formula & space group & theory & remark & result \\
\hline
TaNbCo5Ni & P4/mmm & DFT (PBEsol) & - & unit cell volume 92.60 Å³; number of formula units Z 1 \\
Sc2IrAl & P4/mmm & PET-OMat-S (machine-learned potential) & - & unit cell volume 72.07 Å³; number of atoms in the cell 4; volume per atom 18.02 Å³ \\
La2TiTe & R-3m & r2SCAN meta-GGA & not the ground state & unit cell volume (hexagonal axes, Z = 3) 398.9 Å³; volume per atom 33.24 Å³ \\
hercynite (iron aluminate) & - & r2SCAN meta-GGA & - & conventional cell volume 538.2 Å³; number of formula units Z 8 \\